First-principles data

[r2SCAN] double perovskite Ca3OsO6: cell volume V (20 atoms) = 255.0 Å³, volume per atom = 12.75 Å³